Simulation summary

Crystal & Symmetry & Method & Result \\
\hline
B2O6S & Ibam & DFT-r2SCAN & conduction-band effective mass along c 0.50 m_0; electron m* (∥ b) 0.69 m_0; electron mass parallel to the a-axis 1.2 m_0 \\
Ag2S4SiSn & Pmn21 & DFT-r2SCAN & conduction-band effective mass along c 0.47 m_0; electron mass parallel to the a-axis 0.72 m_0; electron m* (∥ b) 0.98 m_0 \\
Na2S6Sn2Zn & Fdd2 & r2SCAN+rVV10 & electron mass parallel to the a-axis 0.23 m_0; conduction-band effective mass along c 0.35 m_0; electron m* (∥ b) 0.49 m_0 \\
BiHo2Na3O6 & C2/m & DFT-r2SCAN & me* (17° from [001]) 2.9 m_0; electron m* (∥ b) 4.6 m_0; electron effective mass at 17° from the normal to the bc plane 6.2 m_0 \\